Computed values

cubic Zn2Si (Fm-3m) was studied in r²SCAN (remark: doubtful), where its density of states N(E) averaged over approximately EF ± 0.4 eV equals 0.226 states/eV per atom.
LiNi5 (R32) (spins ferromagnetic) was studied in TM, where its density of states N(E) averaged over approximately EF ± 0.4 eV equals 1.214 states/eV per atom, its spin polarisation of the electronic states near the Fermi level equals -62.80 % and its largest local magnetic moment (spin contribution) equals 0.624 μ_B.
tetragonal Ba2Au2Al6Si3 (I4mm) was studied in HSE, where its density of states N(E) averaged over approximately EF ± 0.4 eV equals 0.261 states/eV per atom.
Within rev-vdW-DF2, hexagonal Laves phase MgIr2 is found to have a density of states N(E) averaged over approximately EF ± 0.4 eV of 0.739 states/eV per atom.
Within GAM, monoclinic In6Sb3Te2Se (C2/m) is found to have a density of states N(E) averaged over approximately EF ± 0.4 eV of 0.468 states/eV per atom.
L12 TaCo3 (Pm-3m) was studied in r²SCAN, where its density of states N(E) averaged over approximately EF ± 0.4 eV equals 0.802 states/eV per atom and its maximum zone-centre phonon frequency ω_max of the modelled cell equals 293.9 cm⁻¹.
Within r²SCAN, orthorhombic AgSn2InTe4 (Cmmm) is found to have a density of states N(E) averaged over approximately EF ± 0.4 eV of 0.283 states/eV per atom and an energy per atom referenced to the P2/m atomic arrangement of -4.519 meV/atom.
tetragonal Ti4VBi2 (I4/mcm) was studied in HSE, where its density of states N(E) averaged over approximately EF ± 0.4 eV equals 0.580 states/eV per atom.
orthorhombic CaCu2O3 (Pmmn) was studied in LAK, where its density of states N(E) averaged over approximately EF ± 0.4 eV equals 0.279 states/eV per atom.
tetragonal Ni9ZnSi2 (P4/mmm) was studied in GGA-PBEsol, where its density of states N(E) averaged over approximately EF ± 0.4 eV equals 1.027 states/eV per atom.
orthorhombic ditungsten nitride (W2N) (Pmmn) was studied in r²SCAN, where its density of states N(E) averaged over approximately EF ± 0.4 eV equals 0.341 states/eV per atom and its maximum zone-centre phonon frequency ω_max of the modelled cell equals 575.9 cm⁻¹.
Neutral interstitial H (H_{i}) in trigonal LiSr3Ru2O9 (P-3) (45-atom supercell) was studied in r²SCAN+SOC, where its density of states N(E) averaged over approximately EF ± 0.4 eV equals 0.551 states/eV per atom.
Within r²SCAN, tetragonal AgAl6 (I4/mmm) is found to have a density of states N(E) averaged over approximately EF ± 0.4 eV of 0.302 states/eV per atom.
Ba4Mg3Cd (Im-3m) was studied in optB88-vdW, where its density of states N(E) averaged over approximately EF ± 0.4 eV equals 0.960 states/eV per atom.
Within SOGGA, trigonal SnW2Se8 (P-3m1) is found to have a density of states N(E) averaged over approximately EF ± 0.4 eV of 0.593 states/eV per atom.
tetragonal AuAlZn (P4/mmm) ((4,4) superlattice) was studied in GGA-PBEsol, where its density of states N(E) averaged over approximately EF ± 0.4 eV equals 0.312 states/eV per atom.
Within HSE, tetragonal LuPt2Si2 (P4/nmm) is found to have a density of states N(E) averaged over approximately EF ± 0.4 eV of 0.358 states/eV per atom.
Within HSE, Mn substituting for Co (next to 8 Al) in Co4Al3Ge (Pmmm) (1 in 16) is found to have a density of states N(E) averaged over approximately EF ± 0.4 eV of 0.268 states/eV per atom, a spin polarisation of the electronic states near the Fermi level of -0.23 %, a total magnetization of the cell of 14.36 μ_B and a largest local magnetic moment (spin contribution) of 3.465 μ_B.
tetragonal Zr2FePd (P4/mmm) was studied in GGA-PBEsol, where its density of states N(E) averaged over approximately EF ± 0.4 eV equals 0.895 states/eV per atom, its spin polarisation of the electronic states near the Fermi level equals 11.19 % and its largest local magnetic moment (spin contribution) equals 1.072 μ_B.
Substitutional Zr on the Ba site (Zr_{Ba}) in tetragonal BaTa4O6 (P4/mmm) (1 in every 4 substituted) was studied in vdW-DF2 (remark: doubtful: a missing or small moment may come from starting with too little spin, or none), where its density of states N(E) averaged over approximately EF ± 0.4 eV equals 0.287 states/eV per atom.
monoclinic La6As2SbBi3 (C2/m) (ε_biax = -2% in the (010) plane) was studied in GGA-PBEsol, where its density of states N(E) averaged over approximately EF ± 0.4 eV equals 0.233 states/eV per atom, its strain-induced change in total energy equals 9.407 meV/atom and its half-trace of the in-plane stress tensor (compression negative) equals -2.365 GPa.
Within HISS, cubic AuIn2 (Fm-3m) (remark: doubtful) is found to have a density of states N(E) averaged over approximately EF ± 0.4 eV of 0.261 states/eV per atom.
Within SG4, Pb substituting for Al in Zr5AlSn3 (P63/mcm) (1 in 4) is found to have a density of states N(E) averaged over approximately EF ± 0.4 eV of 0.639 states/eV per atom.
Within rev-vdW-DF2, monoclinic HfZrTi2Te8 (P2/m) (-1.5% [100] uniaxial strain) is found to have a density of states N(E) averaged over approximately EF ± 0.4 eV of 0.443 states/eV per atom, a strain-induced change in total energy of 1.568 meV/atom and a stress along the uniaxial loading direction (positive for tension) of -1.153 GPa.